When Cu4Se3S (space group P63/mmc) (wavelength: 1064, thickness: 10) is calculated with r²SCAN+rVV10, the red–green coordinate a* is -12, the b* color value (+ yellow, − blue) is 10, the C*ab is 16, the solar absorption efficiency of a flat surface is 60 %, the light transmittance τv of a layer of thickness 10 nm under daylight illumination is 46 % and the photon-energy span of the hyperbolic band is 0.43 eV. We ran r²SCAN on AgCuGaHgS4 (space group I-4, tetragonal) (wavelength: 1064, thickness: 10) and found that its red–green coordinate a* is -5, its b* color value (+ yellow, − blue) is -8, its C*ab is 10, its solar absorption efficiency of a flat surface is 72 %, its light transmittance τv of a layer of thickness 10 nm under daylight illumination is 83 % and its photon-energy span of the hyperbolic band is 0.00 eV.